First-principles data

DFT (PBEsol) gives cubic LuPd2Sb (Fm-3m, No. 225) a volume of 18 Å³/atom.
DFT (r2SCAN) predicts that tetragonal PbZnF4 (I41/a, No. 88) has a volume of 15 Å³/atom.
DFT (r2SCAN) gives BaNbO2N (P4mm) an ε∞ of 5.36, a lowest zone-centre optical mode frequency of 135 cm⁻¹, a max. Gamma-point phonon frequency (incl. LO/TO splitting) of 922 cm⁻¹, a lowest polar transverse optical phonon frequency ωTO of 135 cm⁻¹ and a static birefringence of 2.85.
DFT (r2SCAN) gives rhombohedral TiNbO2 (R-3m, No. 166) a current spin polarization P (majority minus minority) of -15 %, a lowest plasma frequency ωp along any direction of 2.96 eV, a maximum plasma frequency over all directions of 3.41 eV, a ρλ product of 17.4 10⁻¹⁶ Ω m², a minimum ρλ over the transport axes of 14.6 10⁻¹⁶ Ω m² and a highest ρλ among the transport axes of 19.3 10⁻¹⁶ Ω m².
DFT (r2SCAN) gives trigonal Cs4PdPtC4 (P-3m1, No. 164) (2 + 2 superlattice) a volume of 29 Å³/atom.
DFT (PBEsol) predicts that a Fe dopant on a Cu site in beta′-CuZn (6.25% Fe) has a density of states N(E) averaged over approximately EF ± 0.4 eV of 0.291 states/eV per atom, a near-EF spin polarization of -12.07 %, a total spin moment ms of the cell of 1.348 Bohr magnetons and a largest atomic spin magnetic moment of 1.850 Bohr magnetons.
DFT (PBEsol) gives cubic NbV3Fe4Sb4 (P-43m, No. 215) a volume of 16 Å³/atom.
DFT (PBEsol) predicts that rutile tin(IV) oxide (+3% biaxial strain in the (001) plane) has an effective mass of electrons of 0.18 m_e. Experiment gives unstrained SnO2 (P42/mnm) an electron mass of 0.3 m_e (density-of-states).
DFT (r2SCAN) gives tetragonal Ir3Ga2Sn2 (I4/mmm, No. 139) a D_calc of 13.51 g/cm^3, a formation energy ΔEcp relative to the most competing phases of 151 meV per atom, an E_coh of 5.02 eV atom⁻¹ and a D(EF) of 0.36 per eV per atom.
HSE06@PBE gives zinc-blende aluminum monophosphide (F-43m, No. 216) (+1.5% biaxial strain in the (001) plane) a calculated minimum direct band gap of 3.924 eV. Measurements on unstrained AlP (zincblende, F-43m) find a smallest direct gap of 3.63 eV (at zone centre, extrapolated to 0 K).
r²SCAN+D4 predicts that ScOI (P4/nmm) has a D_calc of 4.94 g/cm^3 and a formation energy ΔEcp relative to the most competing phases of 42 meV per atom.
HSEsol gives CsCaBi (P63/mmc) a total magnetic moment per atom of 0.0 Bohr magnetons per atom.